Q: What does r2SCAN+rVV10 give for CuPI5 in P3?
A: The conventional cell volume is 1552 Å³ and the number of atoms in the cell is 42.

Task: estimate the optB88-vdW result for orthorhombic BeSiN2 in Pna21.
Answer: unit cell volume 135.4 Å³ and number of formula units Z 4